- LaMgBi$_{2}$ in P4/nmm: r2SCAN+rVV10 permittivity at 633 nm (ε1) 9.8, permittivity at 633 nm (ε2) 12
- Y$_{3}$AsP$_{2}$ in I4/mmm: r²SCAN permittivity at 633 nm (ε1) 8.0, permittivity at 633 nm (ε2) 10
- NiInNbSe$_{3}$ in P2$_{1}$/m: r²SCAN permittivity at 633 nm (ε1) 15, permittivity at 633 nm (ε2) 11
- NiAuSe$_{2}$ in P6$_{3}$/mmc: r²SCAN permittivity at 633 nm (ε1) 8.5, permittivity at 633 nm (ε2) 9.1